DFT results

Ga5As3Se3 (space group #25), Hg-on-Ga substitution (next to 3 As and 1 Se), 1 out of 30
functional: HSE06 hybrid DFT
remark: doubtful: the run may have ended in a false, metastable or unconverged electronic or spin state
substitution energy: 1.91 eV

Ba5Sr4Ca4 (space group #2), Y-on-Sr substitution, 1 out of 8
functional: DFT (PBEsol)
substitution energy: 0.69 eV